Simulation summary

Crystal	Space group	Case	Method	Longest distance from N to its first shell of neighbours [Å]	Mean transverse strain [%]
Ca2Fe2N3	No. 12	uniaxial [010] strain of -2.4%	r2SCAN	1.927	0.697